Task: estimate the r2SCAN meta-GGA result for a (010) slab of monoclinic Y5ZrN6 in #12 (outermost layer Y2N2, subsurface YZrN2).
Answer: outward relaxation of surface N atoms relative to the slab center -0.21 angstrom and outward relaxation of surface Y atoms relative to the slab center -0.06 angstrom